{"formula": "In2 Mg1 Se4", "sg": "I-42m, No. 121", "xc": "PBEsol", "unit-cell volume (Z = 2) [Å³]": 388.5}
{"formula": "Ba3RhAs", "sg": "P3m1", "xc": "r2SCAN", "unit-cell volume [Å³]": 179.2, "number of formula units Z": 1}
{"formula": "As1 Au1 P2 Si2", "sg": "Cmc2_1, No. 36", "xc": "HSEsol", "volume of the conventional unit cell [Å³]": 468.0, "number of formula units Z": 4}
{"formula": "Al1 Ga1 In1 N3", "sg": "Cm, No. 8", "xc": "PBE", "volume of the conventional unit cell [Å³]": 303.6, "number of atoms in the cell": 24, "volume per atom [Å³]": 12.65}
{"formula": "F1 Fe1 O2 Sr1", "sg": "Ima2, No. 46", "xc": "r2SCAN+U", "unit cell volume [Å³]": 249.8, "number of atoms in the cell": 20}
{"formula": "Al1 Cr2 O7 Sr2 Y1", "sg": "Ima2, No. 46", "xc": "r2SCAN+U", "cell volume V [Å³]": 680.7, "number of atoms in the cell": 52, "volume per atom [Å³]": 13.09}
{"formula": "F7 Fe2 Sr1", "sg": "C2, No. 5", "xc": "PBE+U", "cell volume V (Z = 4) [Å³]": 544.4, "volume per atom [Å³]": 13.61}
{"formula": "B2 ScZn", "xc": "r2SCAN", "unit cell volume [Å³]": 37.06, "number of atoms in the cell": 2, "volume per atom [Å³]": 18.53}